Within PBEsol+DMFT, the (0001) facet of GaZn₂Rh (P6₃/mmc, no. 194) (11.9 Å thick film) is found to have a linear specific heat coefficient γ of 5.224 mJ/(mol K²).